{"formula": "C16H15AgClN3", "sg": "P-1", "xc": "r2SCAN+rVV10", "mean electron effective mass [m_e]": 15.00}
{"formula": "NiPtO4", "sg": "P-3m1", "case": "(4+4) SL", "xc": "r2SCAN+rVV10", "mean electron effective mass [m_e]": 1.17}